Calculated properties

AlSnTaO6 in P21212 | r2SCAN+rVV10 | unit cell volume 190.4 Å³ | number of formula units Z 2 | volume per atom 10.58 Å³
face-centered cubic Pd | PBEsol | unit cell volume (4 atoms) 58.43 Å³ | volume per atom 14.61 Å³
CdZnTe2 in R3m | PET-MAD-S 1.6 (machine-learned potential) | unit cell volume (hexagonal axes) 381.0 Å³ | number of formula units Z 3
monoclinic TaRhTe2 in P21/c | r2SCAN+rVV10 | unit cell volume 386.7 Å³ | number of atoms in the cell 16
monoclinic Ta2Mo3S5Se5 in Cm | r2SCAN+D3(BJ) | unit cell volume 590.7 Å³ | number of atoms in the cell 30
tetragonal ordered Sc0.5Ga0.5N in P-4m2 | PBEsol | unit cell volume (4 atoms) 51.14 Å³
cubic Kr in Fm-3m | rVV10 | unit cell volume 169.0 Å³ | number of atoms in the cell 4
LaAuGe in P63/mmc | PBEsol | unit cell volume 138.8 Å³ | number of atoms in the cell 6
orthorhombic Zr3TiGe4Si4 in C222 | PET-OMat-S (machine-learned potential) | unit cell volume 408.5 Å³ | number of atoms in the cell 24
Be2(BO3)F in R32 | r2SCAN | unit cell volume (hexagonal axes, Z = 3) 212.7 Å³
hexagonal Ti2AgPdGa2 in P-6m2 | PET-OMAD-S (machine-learned potential) | unit cell volume 91.79 Å³ | number of formula units Z 1
monoclinic TiTcO4 in P21/c | r2SCAN+U | unit cell volume 256.8 Å³ | number of atoms in the cell 24
hexagonal MgCd2Se3 in P63mc | AM05 | unit cell volume 340.9 Å³ | number of atoms in the cell 12 | volume per atom 28.41 Å³
orthorhombic Mg4BiSbAs2O12 in Amm2 | mBEEF | unit cell volume 526.9 Å³ | number of formula units Z 2 | volume per atom 13.17 Å³
SrMgNBr in R-3m | PET-MAD-S 1.6+D3(BJ) (machine-learned potential) | unit cell volume (hexagonal axes) 462.2 Å³ | number of formula units Z 6
tetragonal TmLa2O4I in P4/mmm | PBEsol | unit cell volume (8 atoms) 152.5 Å³ | volume per atom 19.06 Å³